Formula & Symmetry & Functional & Cell volume (hexagonal axes) [Å³] & Number of formula units Z \\
\hline
In4PAsSb2 & #160 & DFT-PBEsol & 734.2 & 3 \\